At the r2SCAN meta-GGA level, Mn4Co2Po (Cmcm) shows a unit cell volume (28 atoms) of 482.2 Å³.

According to DFT-LDA, fcc Sn (remark: doubtful: the k-mesh, or the interpolation on it, may be too coarse) has a unit cell volume (4 atoms) of 104.2 Å³.

At the PET-MAD-S 1.6 (machine-learned potential) level, CsRbNa2SeS (Pm) shows a cell volume of 366.4 Å³ and a number of formula units Z of 2.

At the r2SCAN meta-GGA level, Pd2CuGa6 (P-3m1) shows a volume of the unit cell of 151.2 Å³ and a number of formula units Z of 1.

At the r2SCAN meta-GGA level, W4Tc (I4/m) shows a unit cell volume (Z = 2) of 156.0 Å³ and a volume per atom of 15.60 Å³.

According to PBE+D3(BJ), HfZrCl8 (P2) has a volume of the unit cell (10 atoms) of 272.6 Å³.

According to r²SCAN+D4, Sb4SeS3Te2 (Pm) has a conventional cell volume of 281.5 Å³, a number of formula units Z of 1 and a volume per atom of 28.15 Å³.

At the r²SCAN-L level, Al2TiN3 (Cmmm) shows a unit cell volume of 210.4 Å³ and a number of formula units Z of 4.